## RbSiTe<sub>3</sub> [P-1]
r2SCAN+rVV10 results
centre of gravity of the occupied Te 5p states with respect to the top of the valence band: -2.08 eV

## InCsSb [C2/m]
r2SCAN+rVV10 results
stiffness coefficient c<sub>11</sub>: 64.8 GPa
stiffness coefficient c<sub>12</sub>: 9.0 GPa
stiffness coefficient c<sub>13</sub>: 14.0 GPa
stiffness coefficient c<sub>22</sub>: 45.6 GPa
stiffness coefficient c<sub>23</sub>: 16.1 GPa
stiffness coefficient c<sub>33</sub>: 27.8 GPa

## Ti2PtAl3 [Cmmm]
PBEsol results
softest optical mode frequency at q = 0 (negative if unstable): 112.8 cm⁻¹
total EPC strength λ: 0.288
mean free path of electrons at room temperature: 5.530 nm

## Al<sub>7</sub>ZnLa<sub>2</sub> [P4mm]
r2SCAN results
⟨V<sub>Bader</sub>⟩(La): 23.7 Å³
⟨V<sub>Bader</sub>⟩(Zn): 24.8 Å³
⟨V<sub>Bader</sub>⟩(Al): 19.2 Å³

## film of P-6m2 TaN (10-10) on Pmmn CrSBr (001)
r2SCAN+rVV10 results
d<sub>min</sub> (film–substrate): 3.45 angstrom
interfacial dipole shift: -0.09 eV

## Nb<sub>8</sub>SrO<sub>14</sub> [Pbam], (110) facet, top layer half a plane of Sr<sub>2</sub>O<sub>2</sub>, then Nb, from the bulk band edges
HSE06 results
surface electron affinity (EA): 3.3 eV

## Ga<sub>2</sub>InAu<sub>2</sub> [P6<sub>3</sub>/mmc]
PBEsol results
N(E) within ~0.4 eV of E<sub>F</sub>: 0.320 states/eV per atom

## LiNa<sub>4</sub>IO<sub>6</sub> [C2/m]
r2SCAN results
lithium electric field gradient (V<sub>zz</sub>): 0.37 ×10²¹ V/m²
quadrupole asymmetry parameter for lithium: 0.31
absolute value of eQV_zz/h at the lithium nucleus: 0.358 MHz
highest nuclear quadrupole resonance frequency of lithium: 0.182 MHz
iodine electric field gradient (V<sub>zz</sub>): -6.12 ×10²¹ V/m²
quadrupole asymmetry parameter for iodine: 0.01

## Al<sub>4</sub>CuW [I4/mmm]
r2SCAN results
ρ<sub>0λ</sub> along c: 18.45 10⁻¹⁶ Ω m²

## carbon diselenide [Pa-3]
rVV10 results
elastic stiffness constant C<sub>44</sub>: 4.57 GPa
VRH Poisson's ratio: 0.331

## Hg<sub>4</sub>CdMgTe<sub>6</sub> [P3m1], ε<sub>biax</sub> = +1.5% in the (0001) plane
r2SCAN results
softest optical mode frequency at q = 0 (negative if unstable): 15.09 cm⁻¹

## TiTe2 [P63mc], As substituting for Te (site 1 of 2), 1 in 16
r2SCAN+D3(BJ)-ATM results
N(E) within ~0.4 eV of E<sub>F</sub>: 0.374 states/eV per atom